| Formula | Space group | Functional | Result |
|---|---|---|---|
| CdHgTe2 | P3m1 | DFT-PBEsol | volume of the unit cell 137.9 Å³; number of formula units Z 1 |
| Mg3Sc2O6 | R3m, #160 | HSEsol | volume of the unit cell (hexagonal axes, Z = 3) 391.8 Å³ |
| Au3Bi2 | P-3m1, #164 | SevenNet-0 (machine-learned potential) | volume of the unit cell (Z = 1) 124.9 Å³; volume per atom 24.98 Å³ |
| ZrIrGa | Pnma, #62 | DFT-PBE | volume of the unit cell 210.4 Å³; number of atoms in the cell 12 |
| Pd3Al | P4/mbm, #127 | DFT-PBEsol | volume of the unit cell 228.4 Å³; number of atoms in the cell 16 |
| RbSrBiBr6 | P312, #149 | optPBE-vdW | volume of the unit cell 372.3 Å³; number of atoms in the cell 9; volume per atom 41.36 Å³ |
| ScMo2Al4 | I4/mmm | DFT-PBEsol | volume of the unit cell 228.1 Å³; number of atoms in the cell 14 |
| RbCuTe | P4/nmm, #129 | DFT-PBEsol | volume of the unit cell (Z = 2) 169.4 Å³; volume per atom 28.23 Å³ |